First-principles data

formula, symmetry, method, result
D024 HfPd3, P6_3/mmc, vdW-DF-cx, conventional cell volume (Z = 4) 248.3 Å³
BaV2O6·H2O, P2_12_12_1, r2SCAN+D4, cell volume (48 atoms) 638.9 Å³
BaLaNbO5, P-1, r²SCAN, unit-cell volume 253.3 Å³; number of formula units Z 2
ScIr5Ga4, P4/mmm, r²SCAN, cell volume V (Z = 1) 144.2 Å³
Cu3V2O8 (copper(II) orthovanadate), P-1, HSE06, volume of the unit cell (13 atoms) 166.0 Å³
BeAg2GeSe4, Aem2, MACE-MPA-0 (machine-learned potential), unit cell volume (32 atoms) 768.3 Å³
MgCdO2, R-3m, HSE06, volume of the conventional unit cell (hexagonal axes) 134.5 Å³; number of formula units Z 3; volume per atom 11.21 Å³
ScNbRh2, P4/mmm, r²SCAN, volume of the unit cell 64.32 Å³; number of atoms in the cell 4
SnSi2Ge3, Cmc2_1, GFN1-xTB (tight binding), unit cell volume (Z = 4) 585.6 Å³; volume per atom 24.40 Å³
NaCuI2, P3m1, r²SCAN, cell volume 123.0 Å³; number of atoms in the cell 4
La2NiO4, I4/mmm, PBEsol, volume of the conventional unit cell 193.9 Å³; number of atoms in the cell 14
LuOF (lutetium oxyfluoride), R-3m, LDA, cell volume V (hexagonal axes) 212.6 Å³; number of atoms in the cell 18
Ba3Ca3As4P2, R32, HSE12, "unit cell volume (hexagonal axes, Z = 3) 1099 Å³; volume per atom 30.53 Å³"
CuPt4Ni3, I4/mmm, MACE-MPA-0 (machine-learned potential), unit cell volume 215.7 Å³; number of atoms in the cell 16
CsIrSe2, R3m, PBEsol, "volume of the conventional unit cell (hexagonal axes, Z = 3) 296.5 Å³; volume per atom 24.71 Å³"
Ga2AlP3, P3m1, PET-OMAD-S (machine-learned potential), cell volume V (6 atoms) 121.4 Å³